BaSrFe₄O₈ (P3̄1m, No. 162) by r²SCAN+U => density 4.59 g/cm³, energy above competing phases -4 meV/atom
CaBi₂O₄ (Imma, No. 74), holes by HSE06+SOC => Seebeck coefficient at 600 K (doping 1e+18 per cm³) 695 μV/K, Seebeck coefficient at 600 K (doping 1e+19 per cm³) 497 μV/K, Seebeck coefficient at 600 K (doping 1e+20 per cm³) 301 μV/K, Seebeck coefficient at 600 K (doping 1e+21 per cm³) 118 μV/K